r2SCAN run on Cr3GaMn2S8 in #166 finished: volume of the unit cell (hexagonal axes, 42 atoms) = 781.6 Å³